- BaLuPt (P4/nmm): r2SCAN+rVV10 density 9.53 g/cm³, energy above competing phases 67 meV/atom, cohesive energy 5.15 eV/atom, states at Fermi level 1.22 per eV per atom
- ZnB₂O₄ (I4̄2d): r²SCAN density 3.93 g/cm³, energy above competing phases 49 meV/atom, cohesive energy 5.91 eV/atom [experimental value: ZnB2O4 (phase not stated): density 4.2 g/cm³ (single crystal)]
- Y₂Li₃As₂P (R3̄m): r2SCAN+rVV10 density 4.24 g/cm³, energy above competing phases 9 meV/atom, cohesive energy 4.24 eV/atom
- IrOsHf₄Ge₂ (Amm2): r²SCAN density 14.09 g/cm³, energy above competing phases 68 meV/atom, cohesive energy 6.82 eV/atom, states at Fermi level 0.35 per eV per atom
- GaAuGd (Pnma): r²SCAN density 11.17 g/cm³, cohesive energy 4.28 eV/atom, states at Fermi level 0.47 per eV per atom
- VSbO₄ (I4₁md): r²SCAN density 5.96 g/cm³, cohesive energy 5.17 eV/atom [experimental value: VSbO4 (P42/mnm): density 5980 kg/m³, or 5.98 g/cm³]
- Al₅CoTi (P4/mmm): r²SCAN density 3.81 g/cm³, energy above competing phases 14 meV/atom, cohesive energy 4.34 eV/atom, states at Fermi level 0.34 per eV per atom
- brannerite-type V₂MgO₆: r2SCAN+U density 3.66 g/cm³
- As₂O₃Te₂Cl₈ (I4̄): r2SCAN+rVV10 density 3.11 g/cm³, cohesive energy 2.95 eV/atom
- Co3O(PO4)2(OH) (P1): r2SCAN+U density 4.02 g/cm³, energy above competing phases 48 meV/atom
- BaGe₂Se₅ (Fd3̄m): r2SCAN+rVV10 density 4.70 g/cm³, energy above competing phases 18 meV/atom, cohesive energy 3.84 eV/atom
- Al₄VSc (F4̄3m), NSP calculation: r²SCAN density 3.48 g/cm³, cohesive energy 4.13 eV/atom, states at Fermi level 0.08 per eV per atom
- Na2FeS2 (Ibam): r²SCAN density 2.71 g/cm³, energy above competing phases -4 meV/atom, cohesive energy 3.60 eV/atom
- LuLiCs₂F₆ (Fm3̄m): r²SCAN density 5.56 g/cm³, cohesive energy 4.83 eV/atom
- Cs2Se (Fm-3m): PBE density 3.72 g/cm³, cohesive energy 2.43 eV/atom [experimental value: Cs2Se (phase not stated): density 4.39 g/cm³ (pycnometric), cohesive energy 2.85 eV per atom (heats of formation)]
- MgGa2Si2O8 (Cmce): r²SCAN density 4.56 g/cm³, energy above competing phases 75 meV/atom, cohesive energy 5.64 eV/atom
- Be₄Na₇KI₁₆ (Pm): r²SCAN density 3.61 g/cm³, energy above competing phases 12 meV/atom, cohesive energy 2.70 eV/atom
- Ni₃Mg₂O₈ (C2/m), NSP calculation: r2SCAN+U density 4.68 g/cm³
- TlF-I (P4/nmm): optB86b-vdW density 8.30 g/cm³ [experimental value: TlF (Pbcm): density 8.23 g/cm³ (277 K)]
- VRhO₄ (I4₁md): r2SCAN+rVV10 density 6.00 g/cm³, cohesive energy 5.58 eV/atom
- MnTlO₃ (R3̄): r2SCAN+U density 8.84 g/cm³, states at Fermi level 0.09 per eV per atom
- Ti₄CH₃ (R3̄m): r2SCAN+rVV10 density 4.53 g/cm³, energy above competing phases 68 meV/atom, cohesive energy 4.88 eV/atom, states at Fermi level 0.49 per eV per atom
- WMnTbO₆ (P2₁): r2SCAN+U density 7.38 g/cm³
- PbLiBr₃ (Cmcm): r²SCAN density 5.65 g/cm³, energy above competing phases 1 meV/atom, cohesive energy 3.01 eV/atom